Task: estimate the EV93 result for hexagonal GaFe6Ge (P-6m2).
Answer: magnetic moment 13.62 μB/formula unit